DFT results

HISS predicts that ZnPt₂ScBa (#119) has a volume of the conventional unit cell of 224.9 Å³ and a number of atoms in the cell of 10.
r2SCAN predicts that AmGe(PO4)2 (C2/m) has a volume of the conventional unit cell (24 atoms) of 296.9 Å³.
MS0 gives GaHf₂C (#194) a unit cell volume of 127.5 Å³, a number of formula units Z of 2 and a volume per atom of 15.93 Å³.
PBE0 gives BaPdI₄O₁₂ (#1) a unit-cell volume of 314.3 Å³, a number of formula units Z of 1 and a volume per atom of 17.46 Å³.
MACE-MPA-0 (machine-learned potential) gives AlBi₂RuO₆ (#148) a volume of the unit cell (hexagonal axes, 30 atoms) of 362.0 Å³.
SevenNet-0 (machine-learned potential) predicts that Pu2O2ICl (P4mm) has a unit cell volume of 126.4 Å³ and a number of formula units Z of 1.
mBEEF predicts that ZnHg₂PbS₄ (#121) has a unit cell volume of 422.5 Å³ and a number of formula units Z of 2.
PBEsol predicts that Ga₅Pd₄Co (#123) has a volume of the unit cell of 138.1 Å³ and a number of formula units Z of 1.
PET-OMAD-S (machine-learned potential) gives Ir3PtAl4 (P4/mmm) a conventional cell volume of 109.2 Å³ and a number of atoms in the cell of 8.
HSE06+D3 predicts that hafnium trisulphide (HfS₃) (#11) has a unit cell volume (Z = 2) of 164.5 Å³ and a volume per atom of 20.56 Å³.
r2SCAN gives Hf3PdAl3Ge2 (P-62m) a unit-cell volume (Z = 1) of 153.7 Å³.
PBE gives GaAlSb2 (P3m1) a unit cell volume of 361.2 Å³ and a number of atoms in the cell of 12.